Calculated properties

[PBE0] tetragonal ScGaAlN3 (space group I4mm, no. 107), +4.5% biaxial strain in the (110) plane, other dimensions held: calculated Eg (direct) = 2.852 eV
[r²SCAN] orthorhombic CuAl3O6 (space group Pna2_1, no. 33): ΔHf = -2.55 eV per atom
[r²SCAN] (210)-oriented tetragonal Zr2NbSi2 surface (space group P4/mbm, no. 127): surface energy γ = 2.50 J m⁻²
[GGA-PBEsol] rhombohedral CaCrH6 (space group R-3, no. 148): density of states within about 0.2 eV of the Fermi energy = 0.132 states/eV per atom, DOS spin polarization near EF = 4.99 %
[r²SCAN] tetragonal AgCu2PSe4 (space group I-42m, no. 121): percentage lattice strain Δa/a at 1% volume dilatation = 0.26, Δc/c0 in percent at a ΔV/V0 of 1% = 0.47
[r²SCAN] monoclinic NbNi2Pt6 (space group C2/m, no. 12): G = 90.6 GPa, modulus of elasticity in tension = 242 GPa, Poisson's ratio σ = 0.33, D_calc = 17.5 g/cc, K = 244 GPa, elastic anisotropy (universal index) = 0.47
[HSE] tetragonal Cd5OS4 (space group I-4m2, no. 119): calculated Eg = 1.71 eV
[HSE] CsRbNaF3 (space group P21/m): calculated lowest direct bandgap = 7.57 eV, bandgap calculated with spin–orbit coupling (SOC) = 7.56 eV
[r²SCAN] cubic VCoIrGa (space group F-43m, no. 216): magnitude of the spin contribution to the vanadium magnetic moment in the presence of SOC = 0.42 μ_B, magnitude of the spin contribution to the cobalt magnetic moment in the presence of SOC = 1.63 μ_B, total spin moment M_spin with spin–orbit coupling (SOC) = 2.00 μB per formula unit
[r²SCAN] tetragonal YAg4 (space group I4/m, no. 87): g(EF) = 0.36 per eV per atom
[r²SCAN with HSE06 band edges] tetragonal Zn5TeSe4 (space group I-4m2, no. 119), N atom occupying a Se lattice site, site 4f at 0 0.5 0.05, in the growth that favours it most: defect formation energy with EF halfway between the VBM and CBM = 1.65 eV
[r²SCAN] tetragonal Ir2SnSi2 (space group I4/mmm, no. 139): ε2^inter(0.5 eV) = 65, ε2^inter(0.75 eV) = 57, ε2^inter(1 eV) = 49, ε2^inter(1.25 eV) = 26, ε2^inter(1.5 eV) = 15, ε2^inter(2 eV) = 15